Simulation summary

[r²SCAN+rVV10] orthorhombic Li2S2O6·2H2O (Pnma, orthorhombic): bulk modulus = 33 GPa